Computed values

## Ca2RhPt3Sn4 in P-4m2, #115
DFT-r2SCAN results
unscreened plasma frequency: 4.06 eV
root mean square (RMS) electron velocity on the Fermi surface: 5.37 ×10⁵ m/s
product of electrical resistivity ρ and carrier mean free path λ: 17.8 ×10⁻¹⁶ Ω m²
minimum plasma energy ħω_p: 2.07 eV
maximum plasma frequency: 4.75 eV
ρ0λ along the best axis: 12.9 ×10⁻¹⁶ Ω m²

## LaNiCu4 in P-6m2, #187
DFT-r2SCAN results
unscreened plasma frequency: 4.03 eV
root mean square (RMS) electron velocity on the Fermi surface: 4.49 ×10⁵ m/s
product of electrical resistivity ρ and carrier mean free path λ: 14.7 ×10⁻¹⁶ Ω m²
minimum plasma energy ħω_p: 3.30 eV
maximum plasma frequency: 5.18 eV
ρ0λ along the best axis: 9.62 ×10⁻¹⁶ Ω m²

## B20 PtAl
DFT-r2SCAN results
unscreened plasma frequency: 2.91 eV
root mean square (RMS) electron velocity on the Fermi surface: 5.85 ×10⁵ m/s
product of electrical resistivity ρ and carrier mean free path λ: 37.0 ×10⁻¹⁶ Ω m²

## Sc4InSnN in Cmcm, #63
DFT-r2SCAN results
unscreened plasma frequency: 0.79 eV
root mean square (RMS) electron velocity on the Fermi surface: 2.38 ×10⁵ m/s
product of electrical resistivity ρ and carrier mean free path λ: 203 ×10⁻¹⁶ Ω m²
minimum plasma energy ħω_p: 0.69 eV
maximum plasma frequency: 0.93 eV
ρ0λ along the best axis: 162 ×10⁻¹⁶ Ω m²

## Ba2Rh3PdSn4 in P-4m2, #115
DFT-r2SCAN results
unscreened plasma frequency: 3.74 eV
root mean square (RMS) electron velocity on the Fermi surface: 4.19 ×10⁵ m/s
product of electrical resistivity ρ and carrier mean free path λ: 15.8 ×10⁻¹⁶ Ω m²
minimum plasma energy ħω_p: 2.05 eV
maximum plasma frequency: 4.34 eV
ρ0λ along the best axis: 11.7 ×10⁻¹⁶ Ω m²

## Ba8Sb5S in I-4
r²SCAN+rVV10 results
unscreened plasma frequency: 1.29 eV
root mean square (RMS) electron velocity on the Fermi surface: 1.89 ×10⁵ m/s
product of electrical resistivity ρ and carrier mean free path λ: 62.2 ×10⁻¹⁶ Ω m²
minimum plasma energy ħω_p: 1.28 eV
maximum plasma frequency: 1.31 eV
ρ0λ along the best axis: 60.5 ×10⁻¹⁶ Ω m²

## Au2SnTe in P21/m
r²SCAN+rVV10 results
unscreened plasma frequency: 4.68 eV
root mean square (RMS) electron velocity on the Fermi surface: 8.71 ×10⁵ m/s
product of electrical resistivity ρ and carrier mean free path λ: 21.0 ×10⁻¹⁶ Ω m²
minimum plasma energy ħω_p: 1.63 eV
maximum plasma frequency: 6.17 eV
ρ0λ along the best axis: 12.6 ×10⁻¹⁶ Ω m²

## SrFeTa2N4 in Cmcm
DFT-r2SCAN results
unscreened plasma frequency: 1.60 eV
root mean square (RMS) electron velocity on the Fermi surface: 3.05 ×10⁵ m/s
product of electrical resistivity ρ and carrier mean free path λ: 66.4 ×10⁻¹⁶ Ω m²
minimum plasma energy ħω_p: 0.85 eV
maximum plasma frequency: 2.30 eV
ρ0λ along the best axis: 37.9 ×10⁻¹⁶ Ω m²